Calculated properties

Task: estimate the r2SCAN+rVV10 result for Rb3Pr2YSe6 in C2/m.
Answer: average electron effective mass 0.54 mₑ

Task: estimate the r²SCAN result for RbLaF$_{4}$ in #123.
Answer: average electron effective mass 6.90 mₑ

Task: estimate the r²SCAN result for Mg$_{2}$InNbN$_{4}$ in #31.
Answer: average electron effective mass 1.30 mₑ

Q: What does r2SCAN+rVV10 give for CsRbAg$_{2}$Br$_{4}$ in #123?
A: The average electron effective mass is 0.34 mₑ.

Q: What does HSEsol give for SiSe$_{2}$ in #140?
A: The average electron effective mass is 0.75 mₑ.

Task: estimate the r2SCAN+U result for CsV$_{2}$MoO$_{8}$ in #2.
Answer: average electron effective mass 1.90 mₑ

Q: What does SOGGA give for Pb$_{4}$S$_{2}$SeTe in #166?
A: The average electron effective mass is 0.13 mₑ.

Q: What does GGA-PBEsol give for InAl3P2Sb2 in C2?
A: The average electron effective mass is 0.35 mₑ.